Calculated properties

crystal; space group; case; theory; remark; result; experiment
glassy silicon oxynitride (SiO1.286N0.476); -; -; r2SCAN+rVV10; a learned potential made the glass; volumetric mass density 2.53 g/cm3; -
orthorhombic ZnSiN2; -; +5.4% shear, axes [001] and [100]; DFT-PBEsol; -; "frequency of the lowest Γ-point optical mode (negative values denote imaginary frequencies) 140.3 cm⁻¹; average high-frequency dielectric constant 5.222; direction-averaged n(0) 2.285"; ZnSiN2 (Pna21): refractive index = 2.205 (film, at 676.4 nm, along c, TE max guided mode, assumed to be n_z)
TaHSe2; R3m; -; r2SCAN+rVV10 shifted to the HSE06 gap; -; "static index of refraction (electronic only) 3.15; optical permittivity ε_opt 9.95; refractive index n (λ = 589 nm) 3.48; long-wavelength birefringence 0.280; birefringence (λ = 589 nm) 0.395; E_onset (direct absorption, α = 1/μm) 2.71 eV"; -
a-W0.76Zr0.24; -; -; DFT-r2SCAN; "a learned potential made the glass; some cells are partly ordered; not converged"; thermopower at 300 K 1.0 μV/K; -
Nb2PdS5; C2/m; -; r2SCAN+SOC; The undoped crystal's own electrons and holes change the coefficient by 10 μV/K or more up to 10²¹ per cm³ at 300 K, up to 10²¹ at 600 K and up to 10²¹ at 900 K, and the second set's often at heavier doping and lower temperature too. Those values, of which some even have their sign reversed, hang on the overlap, and on giving electrons and holes the same relaxation time. r2SCAN can close a real gap. HSE06 gives these bands no gap; "electrical conductivity divided by relaxation time (undoped, third-best conducting axis, 300 K) 4.1 ×10¹⁸ per Ω m s; electrical conductivity divided by relaxation time (undoped, third-best conducting axis, 600 K) 5.1 ×10¹⁸ per Ω m s; electrical conductivity divided by relaxation time (undoped, third-best conducting axis, 900 K) 5.5 ×10¹⁸ per Ω m s"; -
hafnium zirconium titanium silicide (HfZr2TiSi8); Amm2; -; mBEEF; doubtful: it includes the strain energy of another functional's geometry; formation enthalpy -0.51 eV atom⁻¹; -
barium zirconium lead oxide (Ba4Zr3PbO12); Im-3m; uniaxial strain ∥ [111]: +0.8%; DFT-HSE06; without LO-TO splitting; ω_max(Γ) 767 cm⁻¹; -
cesium thallium manganese chloride (CsTlMn2Cl6); C2/c; -; r2SCAN+U+rVV10; elastically unstable; "elastic modulus c44 -1.3 GPa; elastic modulus c55 5.1 GPa; elastic modulus c66 8.2 GPa; elastic modulus c15 -3.3 GPa; elastic modulus c25 -1.0 GPa; elastic modulus c35 -1.1 GPa"; -